DFT results

crystal	space group	functional	remark	result
TiNbCo₄Al₂	#123	GGA-PBEsol	another spin order may be lower	magnetic moment 2.91 μB per formula unit
DyScSe₃	#62	r²SCAN+rVV10	4f moments left out	total spin moment per formula unit 0.00 μB
Mg₄TiGe₃O₁₂	#146	HSE06	-	magnetic moment 0.00 μB/formula unit
Ni₂F₅	#15	r²SCAN+U	-	total magnetic moment per formula unit 0.00 μB
CuCoBr₄	#82	r²SCAN+U+rVV10	-	magnetic moment 2.00 μB/formula unit
La₃VO₆	#36	r²SCAN+U	the magnetic order is undecided	total magnetic moment per formula unit 2.0 Bohr magnetons
TaFe₂B₂	#139	r²SCAN	the magnetic order is undecided	net magnetisation 4.3 μB per formula unit
Bi₃GaTa₁₁NbO₃₆	#1	r²SCANh	-	total magnetic moment per formula unit 0.00 μB
scheelite-type praseodymium arsenate	-	TASK	other calculations of this phase find no net moment	total spin moment per formula unit 2.00 μB
Li4BaMgTe4	I-4m2	r²SCAN	-	total spin moment 0.00 μB/formula unit
lead iodide	#227	r²SCAN+rVV10	-	net moment per formula unit 0.00 μB
NaAuIn₂	#63	r²SCAN+rVV10	-	total spin moment 0.00 μB/formula unit
TiNi₆Ge₃Si₃	#187	GGA-PBEsol	-	magnetic moment 0.49 μB/formula unit
Li2Mn9O19	C2/m	r²SCAN	another spin order may be lower	net magnetic moment 27.0 μB/formula unit
Cs₂LiAlCl₆	#225	r²SCAN	-	magnetic moment 0.00 μB/formula unit
Y₄NiRh₃	#6	r²SCAN	-	net magnetic moment 0.00 μB per formula unit
Ba₅Os₂O₉Br₂	#194	r²SCAN	-	total spin moment 0.00 μB/formula unit
Au₂Bi₃	#194	r²SCANh	-	total spin moment 0.00 μB per formula unit
Tc₃Ru	#221	r²SCAN	-	magnetic moment 0.00 μB per formula unit
BiHfF₇	#102	r²SCAN	-	total spin moment 0.00 μB per formula unit
CaMg₄S₅	#160	HSE06+D3	-	total magnetic moment 0.00 μB per formula unit
Ba₄Nb₂WO₁₂	#166	r²SCAN	-	total spin moment 0.00 μB per formula unit
FeCo₃Pt₄Ni₆	#6	r²SCAN+rVV10	another spin order may be lower	net moment per formula unit 14.50 μB
FrRbMnF₆	#216	GGA-PBEsol	another spin order may be lower	total spin moment 3.00 μB per formula unit